| Formula | Symmetry | Theory | Remark | Result |
|---|---|---|---|---|
| P6222 TaGe2(10-10) on Fm-3m NaF(100) | - | r2SCAN+rVV10 with HSE06 band edges | this method failed a lab check: a barrier's change between two metals on one substrate | electron barrier 2.17 eV; hole barrier 6.67 eV |
| LaFe2Si | R-3m | PBEsol | - | lowest optical phonon at the zone centre (negative if imaginary) 81.93 cm⁻¹ |